Calculated properties

According to r2SCAN+rVV10, rhombohedral TaSe2 [R-3m] has a CIELAB lightness L* of 66, a CIE 1976 a* coordinate of 11, a color parameter b* of 24 and a chroma in the CIE L*a*b* colour space of 27.
According to DFT-r2SCAN, orthorhombic HfRuSn [Pnma] has a CIELAB lightness L* of 76, a CIE 1976 a* coordinate of 1, a color parameter b* of 3 and a chroma in the CIE L*a*b* colour space of 3.
At the DFT-r2SCAN level, hexagonal Ba2Ir12Si7 [P-6] shows a CIELAB lightness L* of 77, a CIE 1976 a* coordinate of 3, a color parameter b* of 1 and a chroma in the CIE L*a*b* colour space of 3.
According to DFT-r2SCAN, tetragonal LaScPd5Si2 [P4/mmm] has a CIELAB lightness L* of 82, a CIE 1976 a* coordinate of -5, a color parameter b* of 13 and a chroma in the CIE L*a*b* colour space of 14.
According to DFT-r2SCAN, tetragonal W2Ru5SiB2 [P4/mbm] has a CIELAB lightness L* of 78, a CIE 1976 a* coordinate of 1, a color parameter b* of 1 and a chroma in the CIE L*a*b* colour space of 2.
At the DFT-r2SCAN level, hexagonal La5Sn3N [P6_3/mcm] shows a CIELAB lightness L* of 73, a CIE 1976 a* coordinate of -4, a color parameter b* of 1 and a chroma in the CIE L*a*b* colour space of 4.
At the DFT-r2SCAN level, tetragonal LaZnSi2 [I4_1/amd] shows a CIELAB lightness L* of 80, a CIE 1976 a* coordinate of 3, a color parameter b* of 3 and a chroma in the CIE L*a*b* colour space of 4.
At the DFT-r2SCAN level, Cu4AuAl [C2/m] shows a CIELAB lightness L* of 84, a CIE 1976 a* coordinate of 8, a color parameter b* of 13 and a chroma in the CIE L*a*b* colour space of 15.
According to DFT-r2SCAN, TiSbS2 [C2/c] has a CIELAB lightness L* of 75, a CIE 1976 a* coordinate of -2, a color parameter b* of 11 and a chroma in the CIE L*a*b* colour space of 11.
According to DFT-r2SCAN, hexagonal Hf2Fe3Ir [P6_3/mmc] has a CIELAB lightness L* of 81, a CIE 1976 a* coordinate of 1, a color parameter b* of 1 and a chroma in the CIE L*a*b* colour space of 1.
At the DFT-r2SCAN level, tetragonal Ti3NiZn2 [P4/mmm] shows a CIELAB lightness L* of 76, a CIE 1976 a* coordinate of 2, a color parameter b* of 3 and a chroma in the CIE L*a*b* colour space of 3.
At the DFT-r2SCAN level, orthorhombic Ca3AgIn [Cmcm] shows a CIELAB lightness L* of 82, a CIE 1976 a* coordinate of 7, a color parameter b* of 24 and a chroma in the CIE L*a*b* colour space of 25.
According to DFT-r2SCAN, hexagonal La3IrPd2Sn3 [P-62m] has a CIELAB lightness L* of 75, a CIE 1976 a* coordinate of 2, a color parameter b* of 1 and a chroma in the CIE L*a*b* colour space of 2.
At the DFT-r2SCAN level, tetragonal Ba2SrCaAu [P4/mmm] shows a CIELAB lightness L* of 85, a CIE 1976 a* coordinate of 2, a color parameter b* of 13 and a chroma in the CIE L*a*b* colour space of 13.
At the r2SCAN+rVV10 level, monoclinic Ba5YS6 [C2/m] shows a CIELAB lightness L* of 40, a CIE 1976 a* coordinate of -2, a color parameter b* of -9 and a chroma in the CIE L*a*b* colour space of 10.
At the DFT-r2SCAN level, Sr4Ag2Au5 [P2/m] shows a CIELAB lightness L* of 77, a CIE 1976 a* coordinate of -3, a color parameter b* of 1 and a chroma in the CIE L*a*b* colour space of 3.